Calculations on HfWN2 (P-6m2) with SevenNet-0 (machine-learned potential) yield a cell volume V (4 atoms) of 41.33 Å³ and a volume per atom of 10.33 Å³.
Calculations on SiO2 (P6222) with DFT-LDA yield a unit cell volume (9 atoms) of 120.8 Å³.
Calculations on RbFeSe2 (I-42d) with r2SCAN+rVV10 yield a unit cell volume (Z = 4) of 470.6 Å³.
Calculations on Sr3Ti2HfO9 (P-3m1) with r2SCAN+D3(BJ)-ATM yield a cell volume V (15 atoms) of 187.5 Å³.
With GGA-PBE, we obtain for Cs2BaTe2 (Cmc21) a volume of the unit cell (Z = 4) of 1147 Å³.
Calculations on InSeO3F (P-1) with GGA-PBEsol yield a cell volume of 168.4 Å³ and a number of atoms in the cell of 12.
With GGA-PBEsol, we obtain for HfAu2 (I4/mmm) a conventional cell volume of 107.2 Å³ and a number of formula units Z of 2.
Calculations on zinc blende MnSe (F-43m) with GGA-PBEsol yield a conventional cell volume (8 atoms) of 196.5 Å³.
Calculations on Rb2CuTaTe4 (Fddd) with r2SCAN+rVV10 yield a conventional cell volume (64 atoms) of 2309 Å³.
With HISS, we obtain for Ga2Al3PSb4 (R3m) a volume of the unit cell (hexagonal axes) of 806.4 Å³ and a number of formula units Z of 3.
With GGA-PBEsol, we obtain for C15 TaV2 (Fd-3m) a conventional cell volume (24 atoms) of 350.4 Å³.
With SevenNet-l3i5 (machine-learned potential), we obtain for KMg2BO3F2 (R32) a cell volume (hexagonal axes, Z = 3) of 468.5 Å³.
With BEEF-vdW, we obtain for hexagonal Sc3In (P63/mmc) a volume of the conventional unit cell (Z = 2) of 187.0 Å³ and a volume per atom of 23.38 Å³.
With GGA-PBEsol, we obtain for Na6GeTe (Pmmm) a unit cell volume of 299.5 Å³ and a number of atoms in the cell of 8.
With r²SCAN, we obtain for PdInSn2 (P21/m) a volume of the conventional unit cell (Z = 2) of 183.0 Å³ and a volume per atom of 22.88 Å³.
Calculations on Ga4AlPAs4 (Imm2) with GGA-PBEsol yield a unit cell volume of 443.9 Å³ and a number of atoms in the cell of 20.
Calculations on half-Heusler YPtBi with r²SCAN yield a conventional cell volume of 301.2 Å³ and a number of formula units Z of 4.
Calculations on Hf3ZrC4 (Pm-3m) with r²SCAN yield a cell volume V of 101.1 Å³, a number of formula units Z of 1 and a volume per atom of 12.64 Å³.
Calculations on CsNaHgCl4 (P21/m) with r2SCAN+rVV10 yield a unit-cell volume of 425.7 Å³ and a number of formula units Z of 2.
Calculations on Cu8Ga (I4/mmm) with HISS yield a cell volume V of 219.6 Å³ and a number of formula units Z of 2.
Calculations on Zn4SiGe3O12 (Cm) with r²SCAN yield a cell volume of 520.6 Å³ and a number of formula units Z of 2.
Calculations on Sc2ZnAl3Ge4 (Pm) with r²SCAN yield a cell volume (10 atoms) of 190.2 Å³ and a volume per atom of 19.02 Å³.
Calculations on Sc2InN3 (Immm) with PET-OMAD-S (machine-learned potential) yield a unit cell volume of 139.4 Å³, a number of atoms in the cell of 12 and a volume per atom of 11.61 Å³.
With GGA-PBEsol, we obtain for ScZnSn (Pnma) a volume of the unit cell (Z = 4) of 235.0 Å³.
With r2SCAN+U, we obtain for Li3Mo4O8 (C2) a unit-cell volume of 329.7 Å³ and a number of atoms in the cell of 30.
With GGA-PBEsol, we obtain for HfZr3Ti2N6 (Amm2) a volume of the conventional unit cell of 266.0 Å³ and a number of formula units Z of 2.
With PET-OMAD-S (machine-learned potential), we obtain for CsLuTe2 (R-3m) a cell volume (hexagonal axes, Z = 3) of 443.4 Å³.
Calculations on Pt3Al (I4/mmm) with r²SCAN yield a cell volume V of 119.2 Å³ and a number of formula units Z of 2.
With r²SCAN, we obtain for Pb4CdSTe4 (R-3m) a volume of the unit cell (hexagonal axes, Z = 3) of 950.5 Å³.
With r²SCAN, we obtain for YPdBC (P4/nmm) a volume of the conventional unit cell of 108.6 Å³, a number of formula units Z of 2 and a volume per atom of 13.57 Å³.
With GGA-PBEsol, we obtain for LuAlTa2O8 (P2) a volume of the unit cell of 134.2 Å³ and a number of atoms in the cell of 12.
With r²SCAN, we obtain for MgAl2O4 (Imma) a unit-cell volume (Z = 4) of 259.6 Å³.